| formula | symmetry | system | theory | remark | ω_max(Γ) [cm⁻¹] |
|---|---|---|---|---|---|
| Al2In3P4Sb | #44 | - | r²SCAN | without LO-TO splitting | 410 |
| Mg3ZnSe4 | Amm2 | +2% biaxial strain in the (010) plane, other dimensions held | GGA-PBEsol | without LO-TO splitting | 294 |
| Li4CaB2O6 | #58 | - | r²SCAN | without LO-TO splitting | 1393 |
| Au2RhSc | #123 | -1.5% [110] uniaxial strain | GGA-PBEsol | without LO-TO splitting | 230 |
| Cr3NiAg2Se8 | #166 | - | r²SCAN | without LO-TO splitting | 283 |
| Cs2ZnRu(CN)6 | Fm-3m | - | r²SCAN | has imaginary modes; without LO-TO splitting | 2211 |
| Cu6BiO8 | #225 | - | r²SCAN | without LO-TO splitting | 536 |
| CsCdYF6 | P312 | on the lattice of RbCdYF6 | GGA-PBEsol | without LO-TO splitting | 458 |
| NbPt2 | Immm | -1.6% biaxial strain in the (001) plane | r²SCAN | without LO-TO splitting | 208 |
| Ru5Au | P4/mmm | - | PET-OMat-S (machine-learned potential) | without LO-TO splitting | 228 |
| ThNa2As2 | #164 | - | GGA-PBEsol | without LO-TO splitting | 197 |
| CrRbCl3 | #15 | - | r²SCAN+U+rVV10 | without LO-TO splitting | 328 |
| CaCoF6 | R-3m | on the lattice of BaCoF6 | HSE | without LO-TO splitting | 554 |
| ordered Mg0.5Cd0.5O | #166 | +2.4% biaxial strain parallel to (0001) | GGA-PBEsol | without LO-TO splitting | 472 |
| BeHg2Zn2Se5 | I-4m2 | +2.4% uniaxial strain along [100], other dimensions held | PET-OMAD-S+D3(BJ) (machine-learned potential) | without LO-TO splitting | 474 |
| ScAsSe3 | P21/m | - | GGA-PBEsol | without LO-TO splitting | 280 |
| Sc2In2AlN5 | C2/m | - | PET-OMat-S (machine-learned potential) | without LO-TO splitting | 607 |
| Ba3Y(BO3)3 | R-3 | - | r²SCAN | without LO-TO splitting | 1283 |
| RbLaS2 | R-3m | - | GGA-PBEsol | without LO-TO splitting | 238 |
| Al3InN2As2 | #156 | - | r²SCAN | without LO-TO splitting | 703 |
| Al4NP2As | #160 | - | LDA | without LO-TO splitting | 689 |
| beta-Nb2CuO6 | - | - | r²SCAN | without LO-TO splitting | 899 |
| Ti3Se | #63 | - | GGA-PBEsol | without LO-TO splitting | 305 |
| Sc2Ca2O5 | #12 | - | r²SCAN | without LO-TO splitting | 591 |